Computed values

crystal & symmetry & system & method & remark & result \\
\hline
ScMg$_5$Pd$_6$ & #10 & - & r²SCAN & - & elastic constant (C44) 54.4 GPa; elastic constant (C55) 4.2 GPa; elastic constant (C66) 56.7 GPa; elastic constant (C15) -0.2 GPa; elastic constant (C25) 0.5 GPa; elastic constant (C35) 1.2 GPa \\
SrMgGe & #129 & - & r²SCAN & - & rms displacement along one axis at 298 K (Sr) 0.105 Å; rms displacement along one axis at 298 K (Mg) 0.099 Å; rms displacement along one axis at 298 K (Ge) 0.093 Å \\
C3H12BiCl3N6S3 & Cc & - & r²SCAN+rVV10 & - & nearest neighbours (N–H) 1.01 Å; nearest neighbours (C–N) 1.32 Å; nearest neighbours (C–S) 1.73 Å; nearest neighbours (H–Cl) 2.27 Å; nearest neighbours (Bi–S) 2.75 Å \\
V$_3$S$_4$ & #12 & - & r²SCAN & - & rms displacement at 298 K (V, a) 0.071 Å; rms displacement at 298 K (V, b) 0.080 Å; rms displacement at 298 K (V, c) 0.073 Å; rms displacement at 298 K (S, a) 0.073 Å; rms displacement at 298 K (S, b) 0.073 Å; rms displacement at 298 K (S, c) 0.072 Å \\
SrMgP$_3$O$_2$N$_5$ & #14 & - & r²SCAN & - & highest polar longitudinal frequency 1234 cm-1 \\
Hf2GeSb3 & P-4m2 & - & rev-vdW-DF2 & - & calculated band gap 0.0 eV \\
CuScZrSe4 & Imma & - & r²SCAN & - & bulk over shear modulus 2.44; longitudinal sound speed 4.60 km/s; transverse sound speed 2.37 km/s; mean sound speed 2.65 km/s; Debye temperature 276 K; minimum lattice thermal conductivity 0.64 W/(m K) \\
B$_{26}$Ta$_{24}$W$_{50}$ glass & - & - & r²SCAN & a learned potential made the glass & harmonic heat capacity (100 K) 0.0991 J/(g K); harmonic heat capacity (150 K) 0.123 J/(g K); harmonic heat capacity (200 K) 0.138 J/(g K); harmonic heat capacity (250 K) 0.149 J/(g K); harmonic heat capacity (300 K) 0.156 J/(g K); harmonic heat capacity (400 K) 0.165 J/(g K) \\
Ti$_2$TaMoCo$_{12}$ & #42 & pressure: 2.5 GPa & BEEF-vdW & - & net moment 0.5 μB/atom \\
bixbyite Y$_2$O$_3$ & - & (N$_{\mathrm{O}}$–V$_{\mathrm{Y}}$) defect complex & HSE06 & N_O–v_Y(-4) may not be converged & transition level above valence band (-3/-4) 4.07 eV; transition level below conduction band (-3/-4) 1.59 eV \\
WRhPt$_4$ & #47 & - & r²SCAN & - & field gradient Vzz (W) 6.62 ×10²¹ V/m²; field gradient Vzz (Rh) -2.04 ×10²¹ V/m²; field gradient's asymmetry (Rh) 0.10 \\
Rb$_2$CuCrS$_4$ & #70 & - & r²SCAN+rVV10 & - & quadrupole coupling size (Cu) 16.0 MHz; highest NQR line (Cu) 8.04 MHz; field gradient Vzz (Cr) -1.41 ×10²¹ V/m²; field gradient's asymmetry (Cr) 0.61; quadrupole coupling size (Cr) 5.12 MHz; highest NQR line (Cr) 2.71 MHz \\
YInO$_3$ & #194 & - & r²SCAN & has imaginary modes & electronic permittivity 4.01; refractive index 2.00; birefringence 0.011; reflectance below the gap 0.111; electronic polarisability 8.45 Å³ per formula unit; highest polar longitudinal frequency 629 cm-1 \\
K6Mg2O5 & C2/m & - & HSE06 & - & calculated least direct gap 3.10 eV; calculated band gap with spin-orbit coupling 3.10 eV \\
TlBiIn$_2$I$_6$ & #146 & - & r²SCAN+rVV10 & - & energy above hull 82 meV/atom; cohesive energy 2.38 eV/atom; density 5.16 g/cm³; formation energy with spin-orbit coupling -0.439 eV/atom \\
Sc3MgAu2 & Pmc21 & - & r²SCAN & - & plasma frequency 2.32 eV; rms Fermi velocity 2.55 ×10⁵ m/s; resistivity times mean free path 25.6 ×10⁻¹⁶ Ω m²; lowest plasma frequency 1.66 eV; highest plasma frequency 3.17 eV; resistivity times mean free path along best axis 15.3 ×10⁻¹⁶ Ω m² \\